Simulation summary

[r2SCAN+D4] GeS [Pca2_1]: exfoliation energy = 25.1 meV/Å²
[r2SCAN+rVV10] strontium tin iodide SrSnI4 [C2/m]: exfoliation energy = 10.3 meV/Å²